Simulation summary

Formula & Symmetry & Method & Result \\
\hline
KAgHgSe2 & C2/m & r2SCAN+rVV10 shifted to the HSE06 gap & static index of refraction (electronic only) 2.61; ε$_{∞}$ 6.81; optical constant n at 589 nm 2.86; zero-frequency electronic birefringence Δn(0) 0.649; Δn(589 nm) 0.725; photon energy at which the direct absorption coefficient reaches 1 μm⁻¹ 0.95 eV \\
BaPdPtAs2 & I4/mmm & r2SCAN & bandwidth of hyperbolic dispersion 0.00 eV; mean imaginary part of the interband dielectric function from 800 to 2500 nm 22 \\